DFT results

| Formula | Symmetry | Functional | Result |
|---|---|---|---|
| PtRhScY | P4mm, no. 99 | r²SCAN | electrons per atom (filled shells, Y 4d) 2.1; band centre from the Fermi level (filled shells, Y 4d) -2.87 eV; electrons per atom (filled shells, Sc 3d) 1.7; band centre from the Fermi level (filled shells, Sc 3d) -2.87 eV; electrons per atom (filled shells, Rh 4d) 8.4; band centre from the Fermi level (filled shells, Rh 4d) -2.70 eV |
| CaPd5Si3 | Pnma, no. 62 | r²SCAN | electrons per atom (filled shells, Pd 4d) 9.3; band centre from the Fermi level (filled shells, Pd 4d) -3.92 eV; electrons per atom (filled shells, Si 3p) 2.9; band centre from the Fermi level (filled shells, Si 3p) -3.94 eV |
| C20H15Br2NO | P-1, no. 2 | r²SCAN+rVV10 | electrons per atom (filled shells, N 2p) 3.7; band centre from the valence band top (filled shells, N 2p) -6.13 eV; electrons per atom (filled shells, Br 4p) 5.0; band centre from the valence band top (filled shells, Br 4p) -2.68 eV |
| Y2NiIn2Sn4 | Cmmm | r²SCAN | electrons per atom (filled shells, In 5p) 2.0; band centre from the Fermi level (filled shells, In 5p) -3.29 eV; electrons per atom (filled shells, Sn 5s) 1.4; band centre from the Fermi level (filled shells, Sn 5s) -7.26 eV; electrons per atom (filled shells, Sn 5p) 2.7; band centre from the Fermi level (filled shells, Sn 5p) -2.67 eV |
| GePY2 | Cmcm, no. 63 | r²SCAN | electrons per atom (filled shells, Y 4d) 2.1; electrons per atom (filled shells, Ge 4s) 1.3; band centre from the Fermi level (filled shells, Ge 4s) -8.70 eV; electrons per atom (filled shells, Ge 4p) 2.9; band centre from the Fermi level (filled shells, Ge 4p) -2.69 eV; electrons per atom (filled shells, P 3p) 4.0 |
| Ag9La3Zn2 | Immm, no. 71 | r²SCAN | electrons per atom (filled shells, La 5d) 2.4; band centre from the Fermi level (filled shells, La 5d) -2.19 eV; electrons per atom (filled shells, La 4f) 0.2; band centre from the Fermi level (filled shells, La 4f) -1.89 eV; electrons per atom (filled shells, Ag 4d) 9.8; band centre from the Fermi level (filled shells, Ag 4d) -5.07 eV |
| Pd8Sb2Sn | C2/m, no. 12 | r²SCAN | electrons per atom (filled shells, Sb 5s) 1.6; band centre from the Fermi level (filled shells, Sb 5s) -10.23 eV; electrons per atom (filled shells, Sb 5p) 3.2; band centre from the Fermi level (filled shells, Sb 5p) -4.47 eV |
| Br5C2La4 | Immm, no. 71 | r²SCAN+rVV10 | electrons per atom (filled shells, La 5d) 1.9; band centre from the Fermi level (filled shells, La 5d) -3.52 eV; electrons per atom (filled shells, La 4f) 0.2; band centre from the Fermi level (filled shells, La 4f) -2.80 eV; electrons per atom (filled shells, C 2p) 3.0; band centre from the Fermi level (filled shells, C 2p) -3.69 eV |